First-principles data

Q: What does r2SCAN+rVV10 give for Th5Sb4As (R-3m)?
A: The E_above_hull is 8 meV atom⁻¹, the crystal binding energy relative to isolated atoms is 5.78 eV atom⁻¹, the electronic density of states at the Fermi level N(E_F) is 0.71 per eV per atom, the Sommerfeld constant without mass enhancement is 16.7 mJ/(mol K²), the D_calc is 9.24 g/cm^3 and the formation enthalpy with spin-orbit coupling is -1.185 eV atom⁻¹.

Task: estimate the r2SCAN+rVV10 result for amorphous Ge37S50Se13 (remark: a learned potential made the glass).
Answer: vibrational entropy (300 K) 3.93 k_B per atom and ZPE 38.5 meV atom⁻¹